Crystal & Symmetry & Theory & Ni–O nearest-neighbor distance [Å] & Pt–O nearest-neighbor distance [Å] & Na–O nearest-neighbor distance [Å] \\
\hline
Na$_{2}$Ni$_{2}$PtO$_{6}$ & C2/m, no. 12 & r2SCAN+U & 1.89 & 2.01 & 2.30 \\